| compound | space group | theory | remark | result |
|---|---|---|---|---|
| Lu2NiZn | Fm-3m | SOGGA | - | unit-cell volume 296.4 Å³; number of atoms in the cell 16 |
| CaF2-type cobalt disilicide | - | r2SCAN meta-GGA | - | unit-cell volume 150.1 Å³; number of atoms in the cell 12; volume per atom 12.51 Å³ |
| CdCs2O4Ti | I-4, #82 | DFT (PBEsol) | - | unit-cell volume 318.9 Å³; number of formula units Z 2 |
| Cd6GeLa2Si | Amm2, #38 | PET-OMat-S (machine-learned potential) | - | unit-cell volume 485.3 Å³; number of formula units Z 2 |
| GePb2Se3 | C2/m, #12 | OFR2 | - | unit-cell volume 315.2 Å³; number of formula units Z 2 |
| HgGaAlSe2S2 | C2 | r²SCAN+rVV10 | - | unit-cell volume (14 atoms) 334.5 Å³ |
| antifluorite lithium telluride | - | r2SCAN meta-GGA | - | unit-cell volume 276.2 Å³; number of formula units Z 4 |
| NiRh2Ti | P4/mmm, #123 | SevenNet-l3i5 (machine-learned potential) | - | unit-cell volume 54.88 Å³; number of formula units Z 1 |
| CSe6Sn2 | C222, #21 | PET-OMAD-S (machine-learned potential) | - | unit-cell volume (18 atoms) 592.9 Å³ |
| Au2Si2Sr | I4/mmm, #139 | r2SCAN meta-GGA | - | unit-cell volume (Z = 2) 198.6 Å³ |
| MoN2Ti | P6_3/mmc, #194 | PET-OMat-S (machine-learned potential) | - | unit-cell volume (8 atoms) 79.41 Å³ |
| CoCu3Ni | Cm, #8 | EAM (force field) | - | unit-cell volume (Z = 6) 345.6 Å³ |
| Hg2Mg3Se6Zn | P3m1, #156 | vdW-DF2 | - | unit-cell volume (12 atoms) 353.3 Å³ |
| CuF8Li2Rh | Cmmm, #65 | r²SCAN+U | - | unit-cell volume 263.8 Å³; number of atoms in the cell 24; volume per atom 10.99 Å³ |
| Nb3NiO8 | Cm, #8 | r2SCAN meta-GGA | - | unit-cell volume (24 atoms) 313.9 Å³ |
| Ga4S4TeSe | Imm2 | PET-OMat-S (machine-learned potential) | - | unit-cell volume (20 atoms) 529.2 Å³ |
| Ir2ScTi | P4/mmm, #123 | r2SCAN meta-GGA | - | unit-cell volume (Z = 1) 62.92 Å³ |
| CdMg4Pt3 | Im-3m, #229 | r²SCAN+rVV10 | - | unit-cell volume 259.4 Å³; number of formula units Z 2 |
| Hf2S2Se4Ti | C2/m, #12 | r²SCAN+D3(BJ) | - | unit-cell volume (Z = 2) 419.0 Å³ |
| FeNiPt | I4mm, #107 | DFT (PBE) | - | unit-cell volume (Z = 2) 78.09 Å³ |
| α-yttrium | - | DFT (PBEsol) | - | unit-cell volume (2 atoms) 62.64 Å³; volume per atom 31.32 Å³ |
| GeI6Sr2 | R-3m, #166 | PET-OMAD-S+D3(BJ) (machine-learned potential) | - | unit-cell volume (hexagonal axes, Z = 3) 1012 Å³ |
| karrooite (MgTi2O5) | Cmcm | r2SCAN meta-GGA | - | unit-cell volume (32 atoms) 365.4 Å³; volume per atom 11.42 Å³ |
| InMn | Pm-3m, #221 | r2SCAN meta-GGA | not the ground state | unit-cell volume (Z = 1) 37.98 Å³; volume per atom 18.99 Å³ |
| AlPtRh2 | P4/mmm, #123 | r²SCAN+SOC | - | unit-cell volume 56.04 Å³; number of atoms in the cell 4 |
| RhCo | P63/mmc | MACE-MPA-0 (machine-learned potential) | - | unit-cell volume 51.77 Å³; number of atoms in the cell 4 |
| iron(II,III) sulfide | C2/m, #12 | PET-OMat-S (machine-learned potential) | - | unit-cell volume (14 atoms) 188.6 Å³; volume per atom 13.47 Å³ |
| B2 CuPd | - | DFT-LDA | - | unit-cell volume 25.21 Å³; number of atoms in the cell 2 |
| molybdenum digermanide | P6_222, #180 | SCAN | - | unit-cell volume (9 atoms) 133.9 Å³; volume per atom 14.88 Å³ |
| Ge9Si2Sn | P-4m2, #115 | r2SCAN meta-GGA | - | unit-cell volume 278.8 Å³; number of atoms in the cell 12; volume per atom 23.23 Å³ |
| chalcopyrite zinc germanium phosphide | - | MACE-MPA-0 (machine-learned potential) | - | unit-cell volume 329.2 Å³; number of formula units Z 4 |
| MgNbNi2 | P4/mmm, #123 | r²SCAN-L | - | unit-cell volume (4 atoms) 55.81 Å³ |